Calculated properties

Nb2O5 (niobium pentoxide) [Pbam]
functional: r2SCAN meta-GGA
unit cell volume (14 atoms): 240.7 Å³
volume per atom: 17.20 Å³